Calculated properties

We ran HSE06 on Cs6RbKAu4P4 in Cm and found that its unit-cell volume (32 atoms) is 1105 Å³ and its volume per atom is 34.54 Å³. When HfCdZn in P4/nmm is calculated with PBEsol, the unit cell volume (Z = 2) is 111.0 Å³ and the volume per atom is 18.50 Å³. When CaMn4P12 in Im-3 is calculated with r2SCAN, the conventional cell volume (Z = 2) is 504.9 Å³. We ran HSE06+D3 on yttrium oxybromide in R-3m and found that its conventional cell volume (hexagonal axes, 18 atoms) is 379.4 Å³. When Ba3Te in C2/m is calculated with PBEsol, the volume of the conventional unit cell is 435.9 Å³, the number of formula units Z is 2 and the volume per atom is 54.49 Å³. When MgNiBeSn in F-43m is calculated with r2SCAN, the unit-cell volume (Z = 4) is 232.8 Å³. When calcium peroxide in Cmce is calculated with rev-vdW-DF2, the volume of the unit cell (12 atoms) is 151.1 Å³. We ran SevenNet-l3i5 (machine-learned potential) on Sr2PbTiO6 in P4mm and found that its volume of the conventional unit cell (Z = 1) is 150.6 Å³. We ran rev-vdW-DF2 on Fe2BiNbO6 in R3 and found that its unit cell volume (hexagonal axes, Z = 3) is 359.5 Å³. When InCr3Se6 in R-3 is calculated with r2SCAN, the unit-cell volume (hexagonal axes) is 663.6 Å³ and the number of atoms in the cell is 30. When Zn4BeS5 in I-4 is calculated with r2SCAN, the cell volume V (Z = 2) is 368.2 Å³ and the volume per atom is 18.41 Å³. We ran r2SCAN+rVV10 on K3In2Te4 in Pnnm and found that its unit cell volume (18 atoms) is 679.3 Å³ and its volume per atom is 37.74 Å³.